Calculated properties

Calculations on CsNaReH₉ in Pnma with r2SCAN yield a distance to the convex hull of 0.0 meV atom⁻¹, a cohesive energy Ec of 2.84 eV/atom, a theoretical density of 4.07 g/cm³ and a formation energy E_f calculated with spin–orbit coupling (SOC) of -0.304 eV/atom. Calculations on Li2VF5·H2O in P-1 with r2SCAN+U yield a distance to the convex hull of 25 meV atom⁻¹ and a theoretical density of 2.70 g/cm³. With r2SCAN+U, we obtain for Ni₂MnV₃(PO₄)₆ in P1 a distance to the convex hull of 35 meV atom⁻¹ and a theoretical density of 3.50 g/cm³. Calculations on Ca₂InMoO₆ in C2/m with r2SCAN+U yield a distance to the convex hull of 51 meV atom⁻¹ and a theoretical density of 5.12 g/cm³. Calculations on Cs2HgS2 in Pbam with r2SCAN+rVV10 yield a distance to the convex hull of 0.0 meV atom⁻¹, a cohesive energy Ec of 2.74 eV/atom, a theoretical density of 4.86 g/cm³ and a formation energy E_f calculated with spin–orbit coupling (SOC) of -1.060 eV/atom. Calculations on CmPO₄ in P2₁/c with r2SCAN yield a distance to the convex hull of 0.0 meV atom⁻¹, a cohesive energy Ec of 6.25 eV/atom, a theoretical density of 7.77 g/cm³, a total magnetic moment of 0.00 μB per formula unit and a formation energy E_f calculated with spin–orbit coupling (SOC) of -3.139 eV/atom. With r2SCAN, we obtain for Na3Ce2NpS6 in C2/m a distance to the convex hull of 0.0 meV atom⁻¹, a cohesive energy Ec of 4.81 eV/atom, a theoretical density of 4.37 g/cm³ and a formation energy E_f calculated with spin–orbit coupling (SOC) of -2.024 eV/atom. With r2SCAN+U, we obtain for FeVAsO₆ in P4₂nm a distance to the convex hull of 4 meV atom⁻¹ and a theoretical density of 5.26 g/cm³.